First-principles data

compound & symmetry & system & measured & theory & remark & result \\
\hline
CaB2C2 & I4/mcm & - & - & PET-OMAD-S (machine-learned potential) & - & lowest q = 0 optical phonon frequency ν$_{opt}$ (minus sign if imaginary) 213.2 cm^-1; directionally averaged linear coefficient of thermal expansion (CTE) at 300 K 6.725 10⁻⁶/K; Grüneisen γ(300 K) 0.999; isobaric heat capacity C$_{p}$ at T = 300 K 69.60 J/(mol K); entropy at 298.15 K 54.25 J/(mol K) \\
YCu$_{3}$Zn$_{2}$ & Cmmm, orthorhombic & - & - & r2SCAN meta-GGA & - & formation energy relative to the convex hull 0.0 meV atom⁻¹; E$_{coh}$ per atom 3.42 eV per atom; N(E$_{F}$) 0.53 per eV per atom; γ$_{bare}$ 7.56 mJ/(mol K²); crystal density 7.44 g cm⁻³ \\
BaGa$_{2}$As$_{2}$ & P2$_{1}$/c, monoclinic & - & - & r2SCAN+rVV10 & - & vib. entropy (50 K) 27.0 J/(mol K); vib. entropy (100 K) 74.0 J/(mol K); vib. entropy (200 K) 145.0 J/(mol K); vib. entropy (298 K) 191.5 J/(mol K); vib. entropy (600 K) 276.5 J/(mol K); vib. entropy (1000 K) 340.0 J/(mol K) \\
Pt$_{2}$Ga$_{5}$ & C2/c, monoclinic & - & - & r2SCAN meta-GGA & - & formation energy relative to the convex hull 83 meV atom⁻¹; E$_{coh}$ per atom 4.11 eV per atom; N(E$_{F}$) 0.18 per eV per atom; γ$_{bare}$ 3.01 mJ/(mol K²); crystal density 10.17 g cm⁻³; formation enthalpy with spin-orbit coupling -0.447 eV per atom \\
K4Pa3SnO12 & Im-3m & - & - & r2SCAN meta-GGA & - & formation energy relative to the convex hull 66 meV atom⁻¹; E$_{coh}$ per atom 5.88 eV per atom; N(E$_{F}$) 0.71 per eV per atom; γ$_{bare}$ 33.4 mJ/(mol K²); crystal density 6.10 g cm⁻³; formation enthalpy with spin-orbit coupling -2.913 eV per atom \\
AuScGeO$_{5}$ & Pmma, orthorhombic & - & - & PET-MAD, harmonic, on a structure that the potential relaxed and DFT didn't & - & upper-to-lower edge frequency ratio of the lowest phonon band gap (machine-learning potential, 1 if no gap) 1.02; vibrational zero-point energy calculated with a machine learning force field 69.7 meV atom⁻¹; vibrational entropy at 298 K from a machine-learning potential 157.6 J/(mol K) \\
Hf$_{4}$NiPt$_{3}$ & Pm, monoclinic & - & - & r2SCAN meta-GGA & - & formation energy relative to the convex hull 29 meV atom⁻¹; E$_{coh}$ per atom 6.90 eV per atom; N(E$_{F}$) 0.64 per eV per atom; γ$_{bare}$ 12.08 mJ/(mol K²); crystal density 15.61 g cm⁻³; formation enthalpy with spin-orbit coupling -1.017 eV per atom \\
Ba$_{8}$In$_{2}$Ga & C2/m, monoclinic & - & - & r2SCAN meta-GGA & - & E$_{coh}$ per atom 2.52 eV per atom; N(E$_{F}$) 0.53 per eV per atom; γ$_{bare}$ 13.9 mJ/(mol K²); crystal density 4.60 g cm⁻³ \\
HfZn$_{2}$Al$_{3}$ & Cmmm, orthorhombic & - & - & r2SCAN meta-GGA & - & formation energy relative to the convex hull 64 meV atom⁻¹; E$_{coh}$ per atom 3.57 eV per atom; N(E$_{F}$) 0.25 per eV per atom; γ$_{bare}$ 3.48 mJ/(mol K²); crystal density 6.74 g cm⁻³; formation enthalpy with spin-orbit coupling -0.228 eV per atom \\
LaCu$_{4}$AsP$_{2}$ & P4/nmm, tetragonal & - & - & r2SCAN meta-GGA & - & formation energy relative to the convex hull 39 meV atom⁻¹; E$_{coh}$ per atom 4.17 eV per atom; N(E$_{F}$) 0.15 per eV per atom; γ$_{bare}$ 2.80 mJ/(mol K²); crystal density 6.90 g cm⁻³ \\
amorphous Sb-Te-Ga (44 at.% Te and 8 at.% Ga, balance Sb) & - & - & - & r2SCAN+rVV10 & a learned potential made the glass & vibrational entropy at 300 K 5.85 k_B per atom; phonon zero-point energy 18.3 meV atom⁻¹ \\
Mn$_{3}$Pd$_{12}$Sb & P4/mmm, tetragonal & - & - & r2SCAN meta-GGA & - & formation energy relative to the convex hull 9 meV atom⁻¹; E$_{coh}$ per atom 4.21 eV per atom; N(E$_{F}$) 0.60 per eV per atom; γ$_{bare}$ 22.7 mJ/(mol K²); crystal density 10.68 g cm⁻³; formation enthalpy with spin-orbit coupling -0.367 eV per atom \\
MgHfGa$_{2}$ & P4/mmm, tetragonal & - & - & r2SCAN meta-GGA & - & entropy at 298.15 K 134.32 J/(mol K) \\
NpTi$_{4}$S$_{8}$ & R$\bar{3}$m, rhombohedral & - & - & r2SCAN meta-GGA & - & formation energy relative to the convex hull 7 meV atom⁻¹; E$_{coh}$ per atom 5.30 eV per atom; N(E$_{F}$) 0.41 per eV per atom; γ$_{bare}$ 12.5 mJ/(mol K²); crystal density 4.21 g cm⁻³; formation enthalpy with spin-orbit coupling -1.705 eV per atom \\
Ca$_{2}$RhCuN & P4/mmm, tetragonal & - & - & r2SCAN meta-GGA & - & formation energy relative to the convex hull 127 meV atom⁻¹; E$_{coh}$ per atom 4.14 eV per atom; N(E$_{F}$) 0.38 per eV per atom; γ$_{bare}$ 4.45 mJ/(mol K²); crystal density 4.68 g cm⁻³ \\
TmNi2P2 & I4/mmm & - & - & r2SCAN meta-GGA & - & formation energy relative to the convex hull 0.0 meV atom⁻¹; N(E$_{F}$) 0.28 per eV per atom; γ$_{bare}$ 3.25 mJ/(mol K²); crystal density 8.53 g cm⁻³ \\
V$_{4}$Cr$_{2}$Al$_{3}$C$_{3}$ & C2/c, monoclinic & - & - & r2SCAN meta-GGA & - & formation energy relative to the convex hull 58 meV atom⁻¹; E$_{coh}$ per atom 5.37 eV per atom; N(E$_{F}$) 0.44 per eV per atom; γ$_{bare}$ 12.6 mJ/(mol K²); crystal density 5.04 g cm⁻³ \\
Mg$_{8}$IrGe$_{2}$ & C2/m, monoclinic & - & - & r2SCAN meta-GGA & - & formation energy relative to the convex hull 82 meV atom⁻¹; E$_{coh}$ per atom 2.84 eV per atom; N(E$_{F}$) 0.21 per eV per atom; γ$_{bare}$ 5.4 mJ/(mol K²); crystal density 4.15 g cm⁻³; formation enthalpy with spin-orbit coupling -0.239 eV per atom \\
ZrMoGe & Pnma & (001) surface, 4.1 Å film & - & PBEsol+DMFT & - & electronic specific-heat coefficient γ 8.433 mJ/(mol K²) \\
NiSbO$_{4}$ & I4$_{1}$md, tetragonal & - & - & PBEsol+DMFT & - & electronic specific-heat coefficient γ 25.884 mJ/(mol K²) \\
AmZn$_{3}$P$_{3}$ & Cmcm, orthorhombic & - & - & r2SCAN meta-GGA & - & formation energy relative to the convex hull 19 meV atom⁻¹; E$_{coh}$ per atom 3.05 eV per atom; N(E$_{F}$) 0.39 per eV per atom; γ$_{bare}$ 6.44 mJ/(mol K²); crystal density 6.47 g cm⁻³; formation enthalpy with spin-orbit coupling -0.662 eV per atom \\
NaLiPb$_{2}$Br$_{6}$ & R3, rhombohedral & - & - & r2SCAN+rVV10 & - & vib. entropy (50 K) 108 J/(mol K); vib. entropy (100 K) 229 J/(mol K); vib. entropy (200 K) 384 J/(mol K); vib. entropy (298 K) 480 J/(mol K); vib. entropy (600 K) 652 J/(mol K); vib. entropy (1000 K) 779 J/(mol K) \\
SrMoO$_{4}$ & Cmcm, orthorhombic & - & SrMoO4 (I41/a): standard entropy 30.8 cal/(mol K) (298 K) & r2SCAN meta-GGA & - & vib. entropy (50 K) 15.6 J/(mol K); vib. entropy (100 K) 48.0 J/(mol K); vib. entropy (200 K) 104.4 J/(mol K); vib. entropy (298 K) 146.4 J/(mol K); vib. entropy (600 K) 235.2 J/(mol K); vib. entropy (1000 K) 307.2 J/(mol K) \\
Sc$_{3}$CuC$_{4}$ & Immm, orthorhombic & - & - & r2SCAN meta-GGA & - & formation energy relative to the convex hull 49 meV atom⁻¹; E$_{coh}$ per atom 6.24 eV per atom; N(E$_{F}$) 0.32 per eV per atom; γ$_{bare}$ 5.92 mJ/(mol K²); crystal density 4.46 g cm⁻³ \\
BaCu$_{6}$Al$_{12}$ & R$\bar{3}$m, rhombohedral & - & - & r2SCAN meta-GGA & - & formation energy relative to the convex hull 86 meV atom⁻¹; E$_{coh}$ per atom 3.77 eV per atom; N(E$_{F}$) 0.27 per eV per atom; γ$_{bare}$ 12.0 mJ/(mol K²); crystal density 4.28 g cm⁻³ \\
LaVO$_{4}$ & P4/nbm, tetragonal & - & - & r2SCAN meta-GGA & - & constant-volume heat capacity (Cv, 50 K) 19.2 J/(mol K); constant-volume heat capacity (Cv, 100 K) 51.6 J/(mol K); constant-volume heat capacity (Cv, 200 K) 92.4 J/(mol K); constant-volume heat capacity (Cv, 298 K) 113.4 J/(mol K); constant-volume heat capacity (Cv, 600 K) 137.4 J/(mol K); constant-volume heat capacity (Cv, 1000 K) 145.2 J/(mol K) \\
pseudobrookite-type CoTi$_{2}$O$_{5}$ & - & - & - & harmonic phonons (r2SCAN+U, with PBEsol+U's Born charges) & - & upper limit over lower limit of the lowest-frequency gap in the r2SCAN+U phonon spectrum (set to 1 without a gap) 1; vibrational zero-point energy at the r2SCAN+U level 70.1 meV atom⁻¹; vibrational entropy at 298 K (r2SCAN+U) 140.0 J/(mol K); C$_{V}$ at 298 K (harmonic, r²SCAN+U) 149.6 J/(mol K) \\
MnRuIr$_{4}$ & Pmmm, orthorhombic & - & - & r2SCAN meta-GGA & - & formation energy relative to the convex hull 52 meV atom⁻¹; E$_{coh}$ per atom 6.47 eV per atom; N(E$_{F}$) 0.89 per eV per atom; γ$_{bare}$ 12.66 mJ/(mol K²); crystal density 18.41 g cm⁻³; formation enthalpy with spin-orbit coupling -0.143 eV per atom \\
Zr$_{4}$SnN$_{3}$ & P6$_{3}$/mmc, hexagonal & - & - & r2SCAN meta-GGA & - & formation energy relative to the convex hull 37 meV atom⁻¹; E$_{coh}$ per atom 6.62 eV per atom; N(E$_{F}$) 0.36 per eV per atom; γ$_{bare}$ 6.80 mJ/(mol K²); crystal density 7.45 g cm⁻³; formation enthalpy with spin-orbit coupling -1.577 eV per atom \\
amorphous Zn73Sn22In5 oxide & - & - & - & r2SCAN+rVV10 & a learned potential made the glass & vibrational entropy at 300 K 2.72 k_B per atom; phonon zero-point energy 60.3 meV atom⁻¹ \\
TaCuZn$_{2}$ & - & (110)-oriented slab, about 8 Å thick, with Ni for the outermost Cu & - & PBEsol+DMFT & - & electronic specific-heat coefficient γ 5.184 mJ/(mol K²) \\
LaNiCuGaSn & P4/nmm, tetragonal & - & - & r2SCAN meta-GGA & - & formation energy relative to the convex hull 50 meV atom⁻¹; E$_{coh}$ per atom 4.23 eV per atom; N(E$_{F}$) 0.59 per eV per atom; γ$_{bare}$ 7.00 mJ/(mol K²); crystal density 7.75 g cm⁻³; formation enthalpy with spin-orbit coupling -0.517 eV per atom \\